Within r²SCAN, Sr₂NiAl₂Ga (P-6m2) is found to have a conventional cell volume of 151.8 Å³, a number of formula units Z of 1 and a volume per atom of 25.31 Å³.

HoFe6Ge6 (Cmcm) was studied in GGA-PBE, where its unit cell volume (52 atoms) equals 736.8 Å³.

LuRuZn₂ (I4/mmm) was studied in r²SCAN, where its volume of the conventional unit cell (Z = 2) equals 128.0 Å³.

Within HSE, Na₂Si(O₂)₃ (P321) is found to have a unit cell volume (Z = 1) of 109.9 Å³.